Simulation summary

According to r2SCAN+rVV10, a (001) slab of orthorhombic Ir$_{2}$Sc$_{7}$S$_{2}$ (Imm2) has a surface energy of 1.3 J/m2.
According to r2SCAN, the (1-10) surface of WMoO4 (P-1) has a surface energy of 1.5 J/m2.
At the PBEsol level, the (101) surface of IrAuSn4 (P4/mmm) (15.0 Å film) shows a surface energy of 0.6 J/m2.
According to r2SCAN, a (110) slab of tetragonal Hf$_{4}$Mg$_{4}$Sc$_{8}$As$_{15}$Te (P4mm) has a surface energy of 0.7 J/m2.
According to r2SCAN+rVV10, a (100) slab of monoclinic SrH$_{4}$P$_{2}$O$_{4}$ (C2/c) has a surface energy of 0.1 J/m2.
At the r2SCAN+rVV10 level, a (110) slab of orthorhombic Bi$_{3}$Sn$_{3}$La$_{2}$ (Pmmm) shows a surface energy of 0.7 J/m2.
At the r2SCAN level, a (111) slab of cubic Sn$_{4}$Fe$_{8}$NbTi$_{3}$ (Pm$\bar{3}$m) shows a surface energy of 1.9 J/m2.
At the r2SCAN level, a (010) slab of beta-TaLi$_{3}$O$_{4}$ (outermost layer Li$_{3}$O$_{3}$, subsurface TaO) shows a surface energy of 0.7 J/m2.
According to r2SCAN+D4, a (11$\bar{1}$) slab of monoclinic C$_{12}$TeF$_{10}$ (P2$_{1}$) has a surface energy of 0.1 J/m2.
According to r2SCAN, the (10-11) surface of Al2F7 (R3m) (remark: may be polar) has a surface energy of 0.8 J/m2.
At the r2SCAN level, the (101) surface of Ho6Co2Al (Immm) (ending in half a plane of Al over Co) shows a surface energy of 1.2 J/m2.
At the r2SCAN level, a (01$\bar{1}$5) slab of rhombohedral CdBa$_{2}$B$_{6}$O$_{12}$ (R$\bar{3}$) (outermost layer O, subsurface O and O) shows a surface energy of 0.4 J/m2.
At the r2SCAN level, a (102) slab of monoclinic Al$_{3}$Rh$_{6}$Fe (P2$_{1}$/m) shows a surface energy of 2.3 J/m2.
At the r2SCAN+rVV10 level, a (110) slab of monoclinic Ga$_{2}$SrAs$_{2}$ (P2/m) shows a surface energy of 0.8 J/m2.
At the r2SCAN level, the (001) surface of YCuP2 (P4/nmm) (ending in half a plane of P over Y) shows a surface energy of 1.2 J/m2.
At the HSE06 level, the (11-20) surface of Ni2CuAl5 (R3m) (6.9 Å film) (remark: doubtful: it includes the strain energy of another functional's geometry) shows a surface energy of 1.3 J/m2.
At the PET-MAD-S 1.6 (machine-learned potential) level, a (001) slab of tetragonal Pb$_{8}$Te (I4/mmm) (5.0 Å film) shows a surface energy of 0.2 J/m2.
According to r2SCAN, a (411) slab of tetragonal Ga$_{2}$Zn$_{9}$Na (I4$_{1}$/amd) (remark: perhaps lowered by a distortion) has a surface energy of 0.8 J/m2.
At the r2SCAN level, a (221) slab of cubic HgLi$_{3}$ (Pm$\bar{3}$m) shows a surface energy of 0.6 J/m2.
At the r2SCAN+rVV10 level, a (110) slab of tetragonal LaC$_{2}$ shows a surface energy of 0.8 J/m2.
At the r2SCAN level, a (210) slab of cubic Ni$_{2}$Ta$_{3}$Si (Fd$\bar{3}$m) (no spin) shows a surface energy of 2.9 J/m2.
At the r2SCAN level, a (012) slab of monoclinic NiFe$_{3}$Mo$_{6}$N$_{2}$ (P2$_{1}$) shows a surface energy of 2.8 J/m2.
At the r2SCAN level, a (110) slab of kesterite SnZnAg$_{2}$Te$_{4}$ shows a surface energy of 0.4 J/m2.
According to r2SCAN, the (001) surface of Cs3ReO5 (P212121) has a surface energy of 0.2 J/m2.